compound & symmetry & functional & remark & result \\
\hline
Ag$_2$Ca$_3$In$_7$ & R$\bar{3}$m & r2SCAN & - & volume of the unit cell (hexagonal axes, 36 atoms) 907.9 Å³; volume per atom 25.22 Å³ \\
NaO$_8$PtS$_2$ & C2/m & r2SCAN & - & volume of the unit cell (Z = 2) 308.4 Å³ \\
Gd$_5$O$_{12}$Ru$_2$ & C2/m & r2SCAN & - & volume of the unit cell 516.4 Å³; number of formula units Z 2; volume per atom 13.59 Å³ \\
Ag$_3$SbTe$_4$ & I$\bar{4}$2m & r2SCAN & - & volume of the unit cell 531.5 Å³; number of atoms in the cell 16 \\
As$_2$EuIO$_4$ & P4/mmm & LDA+U & - & volume of the unit cell (Z = 1) 120.2 Å³ \\
rock-salt SnTe & Fm-3m & PBEsol & - & volume of the unit cell (8 atoms) 249.1 Å³ \\
Cs2Ag2HfSe2S2 & C2 & HSE06 & - & volume of the unit cell (18 atoms) 569.2 Å³ \\
tetraberyllium boride (Be$_4$B) & P4/nmm & PBE+D3 & - & volume of the unit cell 74.70 Å³; number of formula units Z 2 \\
Br$_5$Ge$_2$Li & C2/c & r2SCAN+rVV10 & - & volume of the unit cell 863.7 Å³; number of formula units Z 4 \\
HfNi$_2$ & I4/mmm & PBEsol & - & volume of the unit cell (Z = 2) 82.17 Å³; volume per atom 13.69 Å³ \\
Mg$_2$S$_2$SeZn & Cmc2$_1$ & r2SCAN & - & volume of the unit cell 546.0 Å³; number of formula units Z 4; volume per atom 22.75 Å³ \\
K$_3$Pb$_2$S$_6$Ta & C2/m & r2SCAN+rVV10 & - & volume of the unit cell 614.2 Å³; number of formula units Z 2 \\
Ag2Se & Pnma & PBEsol & - & volume of the unit cell (Z = 4) 232.9 Å³ \\
GeSc$_4$Te$_4$ & P2$_1$/m & r2SCAN+rVV10 & - & volume of the unit cell 970.9 Å³; number of atoms in the cell 36; volume per atom 26.97 Å³ \\
SrCuSF & P4/nmm & r2SCAN & - & volume of the unit cell (8 atoms) 134.2 Å³ \\
CrMoN$_2$ & Cc & PBE & doubtful & volume of the unit cell 295.8 Å³; number of formula units Z 8 \\